Calculated properties

r²SCAN+rVV10 gives C$_{6}$H$_{6}$O$_{8}$N$_{4}$ in P2$_{1}$/c a volume of the unit cell of 453.1 Å³ and a number of formula units Z of 2.
GGA-PBEsol gives In$_{4}$AlNSb$_{4}$ in R3m a unit cell volume (hexagonal axes) of 887.8 Å³ and a number of formula units Z of 3.
r²SCAN+D3(BJ) gives zinc-blende ZnO a unit-cell volume (Z = 4) of 93.14 Å³.
r²SCAN+rVV10 gives rock-salt GeC a unit cell volume (8 atoms) of 81.64 Å³ and a volume per atom of 10.21 Å³.
PET-OMat-S (machine-learned potential) gives B2 ScAg in Pm$\bar{3}$m a volume of the conventional unit cell of 40.61 Å³, a number of formula units Z of 1 and a volume per atom of 20.30 Å³.
r²SCAN+rVV10 gives C$_{11}$H$_{10}$N$_{2}$O$_{6}$ in P$\bar{1}$ a unit cell volume (Z = 2) of 527.2 Å³.
r²SCAN predicts that K$_{3}$GaS$_{3}$ (potassium gallium sulfide) in P2$_{1}$/c has a conventional cell volume of 780.9 Å³ and a number of atoms in the cell of 28.
r²SCAN gives Sc4PdAgZn2 in R-3m a unit cell volume (hexagonal axes) of 449.5 Å³, a number of atoms in the cell of 24 and a volume per atom of 18.73 Å³.
rev-vdW-DF2 gives Zr$_{3}$MoSe$_{2}$Te$_{6}$ in P2/m a volume of the conventional unit cell (12 atoms) of 328.3 Å³.
r²SCAN+D3(BJ) predicts that defect chalcopyrite HgGa$_{2}$Se$_{4}$ in I$\bar{4}$ has a unit cell volume (Z = 2) of 359.3 Å³.
GGA-PBEsol gives 2H-GaP a volume of the conventional unit cell of 80.42 Å³ and a number of atoms in the cell of 4.
GGA-PBEsol predicts that RbKSrCaSb$_{2}$ in Pmm2 has a cell volume of 246.8 Å³, a number of formula units Z of 1 and a volume per atom of 41.13 Å³.